First-principles data

zircon-type TmVO4 was studied in r2SCAN meta-GGA, where its Pugh's ductility index (B/G) equals 2.60, its v_l equals 6.13 km/s, its v_t equals 3.09 km/s, its v_m equals 3.47 km/s, its T_D equals 442 K and its minimum lattice contribution to the thermal conductivity equals 1.3 W/m-K.
tetragonal Ca3Cu2 (P4/mbm, #127) was studied in r2SCAN meta-GGA (remark: metallic, and in good metals electrons carry most of the heat), where its Pugh's ductility index (B/G) equals 2.43, its v_l equals 4.09 km/s, its v_t equals 2.11 km/s, its v_m equals 2.36 km/s, its T_D equals 237 K and its minimum lattice contribution to the thermal conductivity equals 0.52 W/m-K.
Within r2SCAN meta-GGA, InSbS4 (Imma) is found to have a Pugh's ductility index (B/G) of 1.63, a v_l of 4.22 km/s, a v_t of 2.45 km/s, a v_m of 2.72 km/s, a T_D of 280 K and a minimum lattice contribution to the thermal conductivity of 0.61 W/m-K.
BaMg11Zn (C2/m) was studied in r2SCAN meta-GGA (remark: metallic, and in good metals electrons carry most of the heat), where its Pugh's ductility index (B/G) equals 1.42, its v_l equals 5.32 km/s, its v_t equals 3.21 km/s, its v_m equals 3.55 km/s, its T_D equals 364 K and its minimum lattice contribution to the thermal conductivity equals 0.78 W/m-K.
Within r2SCAN meta-GGA, Sr2PtIn2 (C2/m) (remark: metallic, and in good metals electrons carry most of the heat) is found to have a Pugh's ductility index (B/G) of 2.52, a v_l of 3.13 km/s, a v_t of 1.59 km/s, a v_m of 1.79 km/s, a T_D of 172 K and a minimum lattice contribution to the thermal conductivity of 0.37 W/m-K.
Within r2SCAN meta-GGA, Li2Nd2Ge3 (Cmcm) (remark: metallic, and in good metals electrons carry most of the heat) is found to have a Pugh's ductility index (B/G) of 1.30, a v_l of 4.74 km/s, a v_t of 2.92 km/s, a v_m of 3.22 km/s, a T_D of 350 K and a minimum lattice contribution to the thermal conductivity of 0.78 W/m-K.
C8H10Br2MnN4O2 (C2/c) was studied in r²SCAN+rVV10, where its Pugh's ductility index (B/G) equals 2.88, its v_l equals 3.36 km/s, its v_t equals 1.63 km/s, its v_m equals 1.84 km/s, its T_D equals 245 K and its minimum lattice contribution to the thermal conductivity equals 0.74 W/m-K.
Within r2SCAN meta-GGA, monoclinic BaMgB2O5 (C2, #5) is found to have a Pugh's ductility index (B/G) of 2.16, a v_l of 5.09 km/s, a v_t of 2.72 km/s, a v_m of 3.04 km/s, a T_D of 384 K and a minimum lattice contribution to the thermal conductivity of 1.1 W/m-K.
Within r2SCAN meta-GGA, Nb5W (Cmmm) (remark: metallic, and in good metals electrons carry most of the heat) is found to have a Pugh's ductility index (B/G) of 6.52, a v_l of 4.78 km/s, a v_t of 1.70 km/s, a v_m of 1.94 km/s, a T_D of 222 K and a minimum lattice contribution to the thermal conductivity of 0.67 W/m-K.
monoclinic ZrCu2Al4 (P21/m, #11) was studied in r2SCAN meta-GGA (remark: metallic, and in good metals electrons carry most of the heat), where its Pugh's ductility index (B/G) equals 1.61, its v_l equals 6.46 km/s, its v_t equals 3.76 km/s, its v_m equals 4.18 km/s, its T_D equals 501 K and its minimum lattice contribution to the thermal conductivity equals 1.3 W/m-K.
Within r2SCAN meta-GGA, LaZn3Ga3 (P21/m) (remark: metallic, and in good metals electrons carry most of the heat) is found to have a Pugh's ductility index (B/G) of 1.98, a v_l of 4.20 km/s, a v_t of 2.31 km/s, a v_m of 2.57 km/s, a T_D of 289 K and a minimum lattice contribution to the thermal conductivity of 0.70 W/m-K.
cubic U4FeGa12 (Im-3m, #229) was studied in r2SCAN meta-GGA (remark: metallic, and in good metals electrons carry most of the heat), where its Pugh's ductility index (B/G) equals 1.38, its v_l equals 4.37 km/s, its v_t equals 2.65 km/s, its v_m equals 2.93 km/s, its T_D equals 330 K and its minimum lattice contribution to the thermal conductivity equals 0.77 W/m-K.
triclinic C6H5Cl3Se (P-1, #2) was studied in r²SCAN+rVV10, where its Pugh's ductility index (B/G) equals 2.00, its v_l equals 3.16 km/s, its v_t equals 1.73 km/s, its v_m equals 1.93 km/s, its T_D equals 242 K and its minimum lattice contribution to the thermal conductivity equals 0.65 W/m-K.
Within r2SCAN meta-GGA, hexagonal La5ZnSi3 (P-62m, #189) (remark: metallic, and in good metals electrons carry most of the heat) is found to have a Pugh's ductility index (B/G) of 2.82, a v_l of 3.77 km/s, a v_t of 1.85 km/s, a v_m of 2.08 km/s, a T_D of 205 K and a minimum lattice contribution to the thermal conductivity of 0.46 W/m-K.
TiS3 (P21/m) was studied in r²SCAN+rVV10, where its Pugh's ductility index (B/G) equals 1.61, its v_l equals 5.02 km/s, its v_t equals 2.92 km/s, its v_m equals 3.24 km/s, its T_D equals 364 K and its minimum lattice contribution to the thermal conductivity equals 0.86 W/m-K.
trigonal BiInIrO6 (P-31c, #163) was studied in r2SCAN meta-GGA, where its Pugh's ductility index (B/G) equals 2.18, its v_l equals 4.80 km/s, its v_t equals 2.56 km/s, its v_m equals 2.86 km/s, its T_D equals 359 K and its minimum lattice contribution to the thermal conductivity equals 0.98 W/m-K.
Within r2SCAN meta-GGA, tetragonal BaNi2S3 (P41212, #92) is found to have a Pugh's ductility index (B/G) of 4.85, a v_l of 4.02 km/s, a v_t of 1.62 km/s, a v_m of 1.83 km/s, a T_D of 198 K and a minimum lattice contribution to the thermal conductivity of 0.53 W/m-K.
K3BS3 (P21/c) was studied in r²SCAN+rVV10, where its Pugh's ductility index (B/G) equals 2.15, its v_l equals 3.98 km/s, its v_t equals 2.13 km/s, its v_m equals 2.38 km/s, its T_D equals 242 K and its minimum lattice contribution to the thermal conductivity equals 0.53 W/m-K.
orthorhombic NiZrSnS3 (Cmcm, #63) was studied in r²SCAN+rVV10, where its Pugh's ductility index (B/G) equals 1.44, its v_l equals 3.90 km/s, its v_t equals 2.34 km/s, its v_m equals 2.59 km/s, its T_D equals 286 K and its minimum lattice contribution to the thermal conductivity equals 0.66 W/m-K.
tetragonal TaNbW2 (P4/mmm, #123) was studied in r2SCAN meta-GGA (remark: metallic, and in good metals electrons carry most of the heat), where its Pugh's ductility index (B/G) equals 3.40, its v_l equals 4.68 km/s, its v_t equals 2.15 km/s, its v_m equals 2.43 km/s, its T_D equals 282 K and its minimum lattice contribution to the thermal conductivity equals 0.76 W/m-K.
Within r2SCAN meta-GGA, AgIn8Bi2 (C2/m) (remark: metallic, and in good metals electrons carry most of the heat) is found to have a Pugh's ductility index (B/G) of 6.98, a v_l of 2.32 km/s, a v_t of 0.81 km/s, a v_m of 0.92 km/s, a T_D of 90 K and a minimum lattice contribution to the thermal conductivity of 0.24 W/m-K.
Within r²SCAN+rVV10, rhombohedral BiCO3 (R-3m, #166) is found to have a Pugh's ductility index (B/G) of 2.38, a v_l of 3.77 km/s, a v_t of 1.96 km/s, a v_m of 2.19 km/s, a T_D of 276 K and a minimum lattice contribution to the thermal conductivity of 0.76 W/m-K.
Within r²SCAN+rVV10, triclinic C34H42Cl2N2 (P-1, #2) is found to have a Pugh's ductility index (B/G) of 2.05, a v_l of 3.77 km/s, a v_t of 2.05 km/s, a v_m of 2.29 km/s, a T_D of 334 K and a minimum lattice contribution to the thermal conductivity of 1.1 W/m-K.
Within r2SCAN meta-GGA, L11 PtAg (R-3m, #166) (remark: metallic, and in good metals electrons carry most of the heat) is found to have a Pugh's ductility index (B/G) of 3.10, a v_l of 4.07 km/s, a v_t of 1.93 km/s, a v_m of 2.17 km/s, a T_D of 257 K and a minimum lattice contribution to the thermal conductivity of 0.69 W/m-K.
orthorhombic FeCoB (Pmma, #51) was studied in r2SCAN meta-GGA (remark: metallic, and in good metals electrons carry most of the heat), where its Pugh's ductility index (B/G) equals 1.63, its v_l equals 7.70 km/s, its v_t equals 4.48 km/s, its v_m equals 4.97 km/s, its T_D equals 709 K and its minimum lattice contribution to the thermal conductivity equals 2.1 W/m-K.
triclinic SrSn4Se6 (P1, #1) was studied in r²SCAN+rVV10, where its Pugh's ductility index (B/G) equals 1.88, its v_l equals 2.77 km/s, its v_t equals 1.55 km/s, its v_m equals 1.72 km/s, its T_D equals 166 K and its minimum lattice contribution to the thermal conductivity equals 0.34 W/m-K.
cubic Mn3Ni (Fm-3m, #225) was studied in r2SCAN meta-GGA (remark: metallic, and in good metals electrons carry most of the heat), where its Pugh's ductility index (B/G) equals 2.27, its v_l equals 5.01 km/s, its v_t equals 2.64 km/s, its v_m equals 2.95 km/s, its T_D equals 371 K and its minimum lattice contribution to the thermal conductivity equals 1.0 W/m-K.
Sn(IO3)4 (P-1) was studied in r²SCAN+rVV10, where its Pugh's ductility index (B/G) equals 2.12, its v_l equals 3.63 km/s, its v_t equals 1.96 km/s, its v_m equals 2.18 km/s, its T_D equals 261 K and its minimum lattice contribution to the thermal conductivity equals 0.68 W/m-K.
rhombohedral Y4Ru2Zn (R-3m, #166) was studied in r2SCAN meta-GGA (remark: metallic, and in good metals electrons carry most of the heat), where its Pugh's ductility index (B/G) equals 3.05, its v_l equals 4.29 km/s, its v_t equals 2.05 km/s, its v_m equals 2.31 km/s, its T_D equals 242 K and its minimum lattice contribution to the thermal conductivity equals 0.58 W/m-K.
Within r2SCAN meta-GGA, SrLaNi2Ge4 (Amm2) (remark: metallic, and in good metals electrons carry most of the heat) is found to have a Pugh's ductility index (B/G) of 1.74, a v_l of 4.82 km/s, a v_t of 2.75 km/s, a v_m of 3.06 km/s, a T_D of 338 K and a minimum lattice contribution to the thermal conductivity of 0.79 W/m-K.
tetragonal BaMg2ZnIn (I4mm, #107) was studied in r2SCAN meta-GGA (remark: metallic, and in good metals electrons carry most of the heat), where its Pugh's ductility index (B/G) equals 1.88, its v_l equals 3.74 km/s, its v_t equals 2.09 km/s, its v_m equals 2.32 km/s, its T_D equals 228 K and its minimum lattice contribution to the thermal conductivity equals 0.48 W/m-K.
Within r2SCAN meta-GGA, trigonal Sc3Ru2Ir (P-3m1, #164) (remark: metallic, and in good metals electrons carry most of the heat) is found to have a Pugh's ductility index (B/G) of 2.30, a v_l of 5.34 km/s, a v_t of 2.80 km/s, a v_m of 3.14 km/s, a T_D of 368 K and a minimum lattice contribution to the thermal conductivity of 0.95 W/m-K.